DFT results

| formula | symmetry | method | result |
|---|---|---|---|
| RbFeOF2 | Ima2 | r²SCAN+U | unit cell volume (Z = 4) 279.6 Å³ |
| LiAg2AsSe4 | I-42m | r²SCAN+rVV10 | conventional cell volume (16 atoms) 404.6 Å³ |
| monoclinic ordered BaAs2.5P0.5 | Cm | PET-OMat-S (machine-learned potential) | unit cell volume 456.0 Å³; number of atoms in the cell 16; volume per atom 28.50 Å³ |
| hexagonal Cs2NaP | P63/mmc | DFT-PBEsol | cell volume 300.8 Å³; number of formula units Z 2 |
| Sc2PdGa2 | Amm2 | MACE-MPA-0 (machine-learned potential) | unit cell volume (10 atoms) 181.3 Å³ |
| CuAu-ordered In0.5Ga0.5Sb | - | DFT (r2SCAN) | cell volume V 128.1 Å³; number of atoms in the cell 4; volume per atom 32.02 Å³ |
| orthorhombic GdYSc2O6 | Pmn21 | hybrid DFT (HSE06) | volume of the unit cell (Z = 2) 246.9 Å³ |
| hexagonal YSb (yttrium antimonide) | P63/mmc | r²SCAN+rVV10 | unit cell volume (Z = 4) 240.2 Å³ |
| monoclinic Mn2Ir | C2/m | PET-OMat-S (machine-learned potential) | unit-cell volume (Z = 4) 143.4 Å³ |
| tetragonal LaRuGe3 | I4mm | DFT (r2SCAN) | volume of the unit cell 199.5 Å³; number of formula units Z 2 |
| rhombohedral cesium germanium chloride | - | r²SCAN+rVV10 | volume of the conventional unit cell (hexagonal axes) 461.4 Å³; number of atoms in the cell 15 |
| tetragonal TaV4C5 | I4/m | DFT (r2SCAN) | conventional cell volume 188.6 Å³; number of formula units Z 2 |
| zinc-blende Si0.5Ge0.5 | F-43m | AM05 | cell volume 174.0 Å³; number of atoms in the cell 8 |
| B3AlNAsP2 | Pm | r²SCANh | volume of the unit cell 97.14 Å³; number of formula units Z 1 |
| monoclinic ZrTaS4 | P2/m | r²SCAN+rVV10 | volume of the conventional unit cell (6 atoms) 125.7 Å³ |
| beta-MnS | F-43m | PBE+U | volume of the conventional unit cell (Z = 4) 184.6 Å³ |